{"compound": "cubic Cs2LiBiBr6", "space_group": "Fm-3m, no. 225", "system": "temperature: 300, bands: hse06, carriers: holes, doping: 19", "method": "phonons at Γ and the response to a field (r2SCAN+rVV10)", "static dielectric constant εs (AMSET input)": 13.9, "effective polar optical phonon energy [meV]": 22}
{"compound": "YP5", "space_group": "P21/m", "system": "temperature: 300, bands: hse06, carriers: holes, doping: 19", "method": "phonons at Γ and the response to a field (r2SCAN)", "static dielectric constant εs (AMSET input)": 13.4, "effective polar optical phonon energy [meV]": 27}
{"compound": "NbHS2", "space_group": "P63/mmc", "system": "temperature: 300, bands: hse06, carriers: holes, doping: 19", "method": "phonons at Γ and the response to a field (r2SCAN+rVV10)", "static dielectric constant εs (AMSET input)": 10.1, "effective polar optical phonon energy [meV]": 51}
{"compound": "hexagonal K6MgO4", "space_group": "P63mc, no. 186", "method": "phonons at Γ and the response to a field (r2SCAN)", "static dielectric constant εs (AMSET input)": 8.6, "effective polar optical phonon energy [meV]": 44}